## rhombohedral Ru9WV2 [R3m]
DFT-r2SCAN results
reflectivity at 450 nm: 69 %
reflectivity at 550 nm: 67 %
reflectivity at 633 nm: 67 %
reflectivity at 650 nm: 67 %

## gamma-TeO2 [P212121], holes
HSE06 + SOC results
peak relaxation-time-normalized power factor at 300 K: 11 ×10¹⁰ W/(m K² s)
peak relaxation-time-normalized power factor at 600 K: 24 ×10¹⁰ W/(m K² s)
peak relaxation-time-normalized power factor at 900 K: 33 ×10¹⁰ W/(m K² s)